VCu3Si8P12 in P1 was studied in DFT-r2SCAN, where its E$_f$ equals -0.24 eV atom⁻¹.

Within DFT-r2SCAN, RhSn in Pnma is found to have an E$_f$ of -0.49 eV atom⁻¹.

Tl6I5Cl in C2/m was studied in r2SCAN+rVV10, where its E$_f$ equals -0.78 eV atom⁻¹.

TlAg3Cl2F6 in C2/m was studied in DFT-r2SCAN, where its E$_f$ equals -1.30 eV atom⁻¹.

AlTi2O5 in C2/m was studied in DFT-r2SCAN, where its E$_f$ equals -3.25 eV atom⁻¹.

A15 Nb$_3$Ge was studied in DFT-r2SCAN, where its E$_f$ equals -0.33 eV atom⁻¹.

Sc$_6$Bi$_3$TeSe$_2$ in C2/m was studied in DFT (LDA) (remark: doubtful: it includes the strain energy of another functional's geometry), where its E$_f$ equals -1.14 eV atom⁻¹.

Sc$_3$CPb in Pm$\bar{3}$m was studied in DFT-PBEsol, where its E$_f$ equals -0.75 eV atom⁻¹.

RbNa$_2$BN$_2$ in I4/mmm was studied in DFT-r2SCAN, where its E$_f$ equals -0.69 eV atom⁻¹.

Within DFT-r2SCAN, Sr$_2$NiCuGe$_4$ in Amm2 is found to have an E$_f$ of -0.50 eV atom⁻¹.

Within DFT-r2SCAN, ordered Cd$_{0.25}$Zn$_{0.75}$S$_{0.625}$Se$_{0.375}$ in P3m1 is found to have an E$_f$ of -0.88 eV atom⁻¹.

ScZr$_2$Ga$_2$ in P4/mbm was studied in DFT-r2SCAN, where its E$_f$ equals -0.62 eV atom⁻¹.

Mg$_5$Rh$_2$AgBi$_2$ in P4/mbm was studied in DFT-r2SCAN, where its E$_f$ equals -0.20 eV atom⁻¹.

Ti3Nb2Sb in C2/m was studied in DFT-r2SCAN, where its E$_f$ equals -0.19 eV atom⁻¹.

Within SCAN, LiSr4Ta3O12 in Im-3m (remark: doubtful: it includes the strain energy of another functional's geometry) is found to have an E$_f$ of -3.23 eV atom⁻¹.

ZnTiN$_2$ in P$\bar{4}$m2 was studied in DFT-r2SCAN, where its E$_f$ equals -1.04 eV atom⁻¹.

Cu$_2$ZnSiTe$_3$S in Cm was studied in DFT-r2SCAN, where its E$_f$ equals -0.31 eV atom⁻¹.

Rb$_2$Pd$_3$Se$_4$ in Fmmm was studied in DFT-r2SCAN, where its E$_f$ equals -0.84 eV atom⁻¹.

Within DFT-PBEsol, Zr$_2$Ir$_3$Al$_2$ in R$\bar{3}$m is found to have an E$_f$ of -0.79 eV atom⁻¹.

Within r2SCAN+rVV10, vacancy-ordered double perovskite Cs$_2$TcCl$_6$ in Fm$\bar{3}$m is found to have an E$_f$ of -1.79 eV atom⁻¹.

Zr$_5$C$_4$Sb in P6$_3$/mmc was studied in DFT-r2SCAN, where its E$_f$ equals -0.97 eV atom⁻¹.

Cs$_6$AmS$_4$ in P6$_3$mc was studied in r2SCAN+rVV10, where its E$_f$ equals -1.44 eV atom⁻¹.

FeMgSe in P-3m1 was studied in SOGGA (remark: doubtful: it includes the strain energy of another functional's geometry), where its E$_f$ equals -0.16 eV atom⁻¹.

Na3Er(PO4)2 in C2/m was studied in DFT-r2SCAN, where its E$_f$ equals -2.79 eV atom⁻¹.

Within DFT-r2SCAN, Zr$_4$CdGa in I422 is found to have an E$_f$ of -0.23 eV atom⁻¹.

Within DFT-r2SCAN, CrGe$_2$ in I4/mmm is found to have an E$_f$ of 0.21 eV atom⁻¹.

Tl$_3$BO$_3$ in P6$_3$/m was studied in r2SCAN+D3(BJ)-ATM (remark: doubtful: it includes the strain energy of another functional's geometry), where its E$_f$ equals -1.46 eV atom⁻¹.

V$_2$MoGe$_6$ in C222 was studied in DFT-r2SCAN, where its E$_f$ equals -0.11 eV atom⁻¹.

Within DFT-r2SCAN, La$_3$Fe$_2$Si$_4$ in Amm2 is found to have an E$_f$ of -0.58 eV atom⁻¹.

Within r2SCAN+rVV10, AuPd2Te4 in C2/m is found to have an E$_f$ of -0.20 eV atom⁻¹.

Within DFT-r2SCAN, YMgO in Cmce is found to have an E$_f$ of -2.13 eV atom⁻¹.

Within DFT-r2SCAN, Y3MgAl2 in P4/mmm is found to have an E$_f$ of -0.34 eV atom⁻¹.